DFT results

Formula, Symmetry, Method, Result
orthorhombic As₄Ga₃In₃P₂, #21, PBE, cell volume V 613.3 Å³; number of formula units Z 2
rhombohedral gallium(III) sulfide, #167, vdW-DF, "volume of the conventional unit cell (hexagonal axes, Z = 6) 605.4 Å³"
orthorhombic arsenic trifluoride, #62, r²SCAN+D4, unit cell volume 252.6 Å³; number of atoms in the cell 16
GaSc3O6, R3, PET-MAD-S 1.6 (machine-learned potential), "volume of the conventional unit cell (hexagonal axes, Z = 3) 334.9 Å³"
monoclinic CdHg₄MgTe₈Zn₂, #8, PBEsol, volume of the unit cell 1048 Å³; number of formula units Z 2
monoclinic Cl₂HgO₂PbSr, #8, WC, cell volume V (14 atoms) 299.0 Å³; volume per atom 21.36 Å³
trigonal O₈Si₃Sn, #143, r2SCAN, unit cell volume 208.9 Å³; number of formula units Z 1; volume per atom 17.41 Å³
trigonal Al₂CuInO₅, #156, rev-vdW-DF2, unit cell volume (9 atoms) 96.55 Å³
tetragonal CoFeSb₂Ti₂, #122, PBEsol, unit cell volume (Z = 4) 399.1 Å³; volume per atom 16.63 Å³
monoclinic NiO₄Te, #14, r²SCAN+U, cell volume V 132.2 Å³; number of formula units Z 2
hexagonal cesium cadmium bromide, -, PBE, cell volume 373.5 Å³; number of atoms in the cell 10; volume per atom 37.35 Å³
monoclinic As₂Fe₂Mg, #13, r2SCAN, cell volume V (10 atoms) 177.6 Å³; volume per atom 17.76 Å³
tetragonal CoGa₂La₃, #123, r2SCAN, conventional cell volume 154.3 Å³; number of atoms in the cell 6; volume per atom 25.71 Å³
CuBr2, P21/c, r²SCAN+D4, volume of the conventional unit cell 146.6 Å³; number of formula units Z 2; volume per atom 24.43 Å³
Na2LiScF6, Fm-3m, PET-OMAD-S (machine-learned potential), volume of the unit cell 495.9 Å³; number of atoms in the cell 40; volume per atom 12.40 Å³
monoclinic AsBi₂Ge₈P₃, #6, LDA, unit-cell volume 277.2 Å³; number of formula units Z 1
tetragonal Fe₂Hf₃Nb, #123, r2SCAN, unit-cell volume 102.4 Å³; number of formula units Z 1
orthorhombic MoTaW, #65, r2SCAN, volume of the conventional unit cell (Z = 4) 197.4 Å³
triclinic CoPtSe₄, #1, rVV10, unit cell volume (Z = 4) 484.1 Å³
orthorhombic BH₄P, #19, r²SCAN+rVV10, unit-cell volume 254.4 Å³; number of formula units Z 4; volume per atom 10.60 Å³
Ba2Ir3Al9, Cmcm, r2SCAN, unit cell volume 1041 Å³; number of formula units Z 4
trigonal Cd₄S₃Te, #156, PBEsol, unit cell volume 215.8 Å³; number of formula units Z 1
orthorhombic KO₆RuW, #46, r²SCAN+U, unit-cell volume (Z = 4) 533.9 Å³
YInB2N4, Cm, PET-OMat-S (machine-learned potential), unit cell volume (16 atoms) 205.2 Å³
W2SnS3Se3, Cm, PET-OMat-S+D3(BJ) (machine-learned potential), unit cell volume (Z = 2) 370.5 Å³; volume per atom 20.58 Å³
HfZrTi2O8, P-4m2, PBE, unit cell volume (12 atoms) 129.3 Å³; volume per atom 10.78 Å³
tetragonal O₅SbV₂, #141, PBE+U, unit-cell volume (32 atoms) 457.9 Å³; volume per atom 14.31 Å³
MgCuO2, Cm, MACE-MPA-0 (machine-learned potential), unit cell volume (32 atoms) 384.2 Å³; volume per atom 12.01 Å³
Cr2Tl, I4/mmm, HSE06, unit-cell volume 88.18 Å³; number of formula units Z 2
LaCo2Si, R-3m, PBEsol, cell volume (hexagonal axes) 201.1 Å³; number of atoms in the cell 12
hexagonal La₄NiPtSb₄, #187, r2SCAN, unit-cell volume (10 atoms) 288.4 Å³; volume per atom 28.84 Å³
tetragonal Cs₂I₄Pt, #139, r²SCAN+rVV10, conventional cell volume 683.2 Å³; number of formula units Z 2